Within r2SCAN, Ir3Pt on top of Al2O3 (remark: a learned potential made the glass; this method failed a lab check: effective work function on HfO₂) is found to have an EWF of 5.200 eV.
crystalline Nb3Zn on top of ZrO2 was studied in r2SCAN (remark: a learned potential made the glass; this method failed its lab check), where its EWF equals 3.598 eV.